Simulation summary

| crystal | space group | method | result | measured |
|---|---|---|---|---|
| tetratin triphosphide (Sn4P3) | R-3m, rhombohedral | DFT (r2SCAN) | E_hull 35 meV per atom; cohesive energy Ec 3.32 eV/atom; N(EF) 0.24 per eV per atom; Sommerfeld constant without mass enhancement 3.92 mJ/(mol K²); density 5.78 g/cc; formation energy with SOC -0.003 eV/atom | density = 5.87 g/cm³ (As3Sn4 type, X-ray diffraction) |
| La4CAs | C2/c, monoclinic | DFT (r2SCAN) | E_hull 89 meV per atom; cohesive energy Ec 5.00 eV/atom; N(EF) 0.74 per eV per atom; Sommerfeld constant without mass enhancement 10.50 mJ/(mol K²); density 6.08 g/cc | - |
| SnIrTi6 | Amm2, orthorhombic | DFT (r2SCAN) | E_hull 87 meV per atom; cohesive energy Ec 5.20 eV/atom; N(EF) 0.84 per eV per atom; Sommerfeld constant without mass enhancement 15.76 mJ/(mol K²); density 7.27 g/cc; formation energy with SOC -0.395 eV/atom | - |
| In3Ag2Sr3 | Cmcm, orthorhombic | DFT (r2SCAN) | E_hull 37 meV per atom; cohesive energy Ec 2.74 eV/atom; N(EF) 0.66 per eV per atom; Sommerfeld constant without mass enhancement 12.40 mJ/(mol K²); density 5.78 g/cc | - |
| NiPt2Cu5 | Pbam | DFT (r2SCAN) | E_hull 28 meV per atom; cohesive energy Ec 4.56 eV/atom; N(EF) 0.49 per eV per atom; Sommerfeld constant without mass enhancement 9.20 mJ/(mol K²); density 12.83 g/cc; formation energy with SOC -0.111 eV/atom | - |
| VNi4Pd3 | I4/mmm | DFT (r2SCAN) | E_hull 86 meV per atom; cohesive energy Ec 4.51 eV/atom; N(EF) 0.80 per eV per atom; Sommerfeld constant without mass enhancement 15.12 mJ/(mol K²); density 10.11 g/cc | - |
| GaNi2P | P2_1/c, monoclinic | DFT (r2SCAN) | E_hull 17 meV per atom; cohesive energy Ec 4.36 eV/atom; N(EF) 0.32 per eV per atom; Sommerfeld constant without mass enhancement 3.00 mJ/(mol K²); density 7.29 g/cc | - |
| CaFe4Al8 | I4/mmm | DFT (r2SCAN) | E_hull 0.0 meV per atom; cohesive energy Ec 4.11 eV/atom; N(EF) 0.45 per eV per atom; Sommerfeld constant without mass enhancement 13.9 mJ/(mol K²); density 4.13 g/cc | - |
| Ir2InGa | P4/mmm | DFT (r2SCAN) | E_hull 34 meV per atom; cohesive energy Ec 5.18 eV/atom; N(EF) 0.28 per eV per atom; Sommerfeld constant without mass enhancement 2.68 mJ/(mol K²); density 15.44 g/cc; formation energy with SOC -0.279 eV/atom | - |
| IrLaGe | I4_1md, tetragonal | DFT (r2SCAN) | E_hull 6 meV per atom; cohesive energy Ec 5.92 eV/atom; N(EF) 0.38 per eV per atom; Sommerfeld constant without mass enhancement 2.70 mJ/(mol K²); density 9.85 g/cc; formation energy with SOC -0.930 eV/atom | - |
| AlZn4Pd5 | P4/mmm, tetragonal | DFT (r2SCAN) | E_hull 6 meV per atom; cohesive energy Ec 3.65 eV/atom; N(EF) 0.27 per eV per atom; Sommerfeld constant without mass enhancement 6.4 mJ/(mol K²); density 9.74 g/cc | - |
| Ni2IrTe6 | C2/m | r2SCAN+rVV10 | E_hull 3 meV per atom; cohesive energy Ec 3.88 eV/atom; N(EF) 0.32 per eV per atom; Sommerfeld constant without mass enhancement 6.84 mJ/(mol K²); density 8.50 g/cc; formation energy with SOC -0.269 eV/atom | - |
| GaCrTiC | P-6m2, hexagonal | DFT (r2SCAN) | E_hull 73 meV per atom; cohesive energy Ec 5.14 eV/atom; N(EF) 0.26 per eV per atom; Sommerfeld constant without mass enhancement 2.48 mJ/(mol K²); density 5.96 g/cc | - |
| Pt4Pd8Y | I4/mmm, tetragonal | DFT (r2SCAN) | E_hull 55 meV per atom; cohesive energy Ec 4.88 eV/atom; N(EF) 1.06 per eV per atom; Sommerfeld constant without mass enhancement 32.4 mJ/(mol K²); density 13.33 g/cc; formation energy with SOC -0.294 eV/atom | - |
| YLa5As6 | C2/m, monoclinic | r2SCAN+rVV10 | E_hull 13 meV per atom; cohesive energy Ec 5.48 eV/atom; N(EF) 0.03 per eV per atom; Sommerfeld constant without mass enhancement 0.8 mJ/(mol K²); density 5.96 g/cc | - |
| Cu4Ni3Y2 | Fmmm, orthorhombic | DFT (r2SCAN) | E_hull 9 meV per atom; cohesive energy Ec 4.47 eV/atom; N(EF) 0.62 per eV per atom; Sommerfeld constant without mass enhancement 13.14 mJ/(mol K²); density 7.77 g/cc | - |